Computed values

Compound	Symmetry	Functional	Result
Sc-Al compound Sc3Al	I4/mmm, tetragonal	HSE06	volume of the conventional unit cell 177.0 Å³; number of formula units Z 2
LiNbO3-type lithium metatantalate	-	SevenNet-l3i5+D3(BJ) (machine-learned potential)	volume of the conventional unit cell (hexagonal axes, 30 atoms) 318.8 Å³
Ho9Ti6TaO28 (holmium titanium tantalum oxide)	P1, triclinic	r²SCAN	volume of the conventional unit cell 528.9 Å³; number of atoms in the cell 44
In5AlN6 (indium aluminum nitride)	P31m, trigonal	r²SCAN	volume of the conventional unit cell (Z = 1) 175.0 Å³
AlB3N3P	Amm2, orthorhombic	SCAN	volume of the conventional unit cell (Z = 2) 137.0 Å³; volume per atom 8.560 Å³
Sn5Si4Ge	R3m, rhombohedral	GFN1-xTB (tight binding)	volume of the conventional unit cell (hexagonal axes) 822.8 Å³; number of atoms in the cell 30; volume per atom 27.43 Å³
SrCu2O3 (strontium copper oxide)	Cmmm, orthorhombic	MACE-MPA-0 (machine-learned potential)	volume of the conventional unit cell 163.8 Å³; number of formula units Z 2
LaNiO6I	P312	HSE06	volume of the conventional unit cell 120.6 Å³; number of atoms in the cell 9